Calculated properties

When orthorhombic MnCo4Al2Ga (Pmmm) is calculated with mBEEF (remark: doubtful; another spin order may be lower), the magnetic moment is 4.71 μB/formula unit.
We ran r2SCAN on Nb3Ir5 (Amm2) and found that its magnetic moment is 0.00 μB/formula unit.
We ran r2SCAN on Zr2Mn5Sn3 (P3m1) (remark: the magnetic order is undecided) and found that its magnetic moment is 2.22 μB/formula unit.
When hexagonal NiTa3N2 (P-6m2) is calculated with PBEsol, the net moment is 0.00 μB/formula unit.
We ran r2SCAN on ErNi2Si2 (P4/nmm) (remark: 4f moments left out) and found that its net magnetic moment is 0.00 μB per formula unit.
When trigonal IrPtSn2 (P-3m1) is calculated with optB86b-vdW, the net magnetisation is 0.00 μB per formula unit.
We ran r2SCAN on orthorhombic BaRuI6 (Pmma) (remark: the magnetic order is undecided) and found that its magnetic moment is 0.50 μB per formula unit.
We ran r2SCAN on NiFe (Pmma) and found that its total magnetic moment is 3.63 μB per formula unit.